DFT results

Zn2BeSeTe2 [P3m1, no. 156] by r²SCAN => unit cell volume 147.6 Å³, number of atoms in the cell 6
InPd9Sb2 [P-3m1, no. 164] by GGA-PBEsol => conventional cell volume 188.8 Å³, number of atoms in the cell 12, volume per atom 15.74 Å³
Ta2TiHfGe2 [I4mm, no. 107] by HSE => conventional cell volume (12 atoms) 211.8 Å³, volume per atom 17.65 Å³
Mg2CaSrO8 [P-1, no. 2] by GGA-PBEsol => unit cell volume 137.6 Å³, number of atoms in the cell 12, volume per atom 11.46 Å³
ottemannite Sn2S3 [Pnma] by r²SCAN+D4 => conventional cell volume (Z = 4) 485.6 Å³
AlInSe3 [R32, no. 155] by GGA-PBE => cell volume V (hexagonal axes) 714.6 Å³, number of formula units Z 6
zinc-blende InP [F-43m, no. 216] by DFT-LDA => unit cell volume (8 atoms) 199.2 Å³
Ti3Al3Na4O12Cl [P6_3, no. 173] by r²SCAN => volume of the conventional unit cell (46 atoms) 863.9 Å³, volume per atom 18.78 Å³
ScZrIr2 [P4/mmm] by HSE => unit cell volume (Z = 1) 68.55 Å³
In6GaSb7 [R3m] by SevenNet-0 (machine-learned potential) => conventional cell volume (hexagonal axes, Z = 3) 1495 Å³
ZnMgCo4Sc2 [Amm2, no. 38] by HSE => volume of the unit cell 215.4 Å³, number of formula units Z 2
FeBaGe3 [I4mm, no. 107] by r²SCAN => unit cell volume (10 atoms) 213.6 Å³, volume per atom 21.36 Å³
Ti3Ta [Fm-3m, no. 225] by GGA-PBE => volume of the unit cell (Z = 4) 278.1 Å³
FePt2Ni4 [C2/m] by GGA-PBEsol => cell volume V (14 atoms) 168.8 Å³
Fe2MnAg3O6 [P-3m1, no. 164] by PBE+U => unit cell volume 155.2 Å³, number of atoms in the cell 12, volume per atom 12.93 Å³
NbAgK2S4 [Fddd, no. 70] by r²SCAN => volume of the conventional unit cell (64 atoms) 1787 Å³